Computed values

Within r2SCAN+rVV10, Y$_{2}$InBi (Cmcm) is found to have an elastic constant (C11) of 101 GPa, an elastic constant (C12) of 28.1 GPa, an elastic constant (C13) of 50.8 GPa, an elastic constant (C22) of 131 GPa, an elastic constant (C23) of 25.4 GPa and an elastic constant (C33) of 98.5 GPa.
Within r2SCAN, Ti$_{4}$SiC$_{2}$As (P-6m2) is found to have an elastic constant (C11) of 291 GPa, an elastic constant (C12) of 97.6 GPa, an elastic constant (C13) of 118 GPa, an elastic constant (C33) of 333 GPa and an elastic constant (C44) of 151 GPa.
Within r2SCAN+rVV10, C$_{7}$H$_{5}$CuN$_{5}$O$_{3}$ (P-1) is found to have an elastic constant (C45) of 6.1 GPa, an elastic constant (C46) of -8.4 GPa and an elastic constant (C56) of -5.2 GPa.
Within r2SCAN, RhTi$_{6}$S$_{12}$ (C2/m) is found to have an elastic constant (C44) of 60.5 GPa, an elastic constant (C55) of 45.5 GPa, an elastic constant (C66) of 37.1 GPa, an elastic constant (C15) of -10.1 GPa, an elastic constant (C25) of -0.8 GPa and an elastic constant (C35) of -21.3 GPa.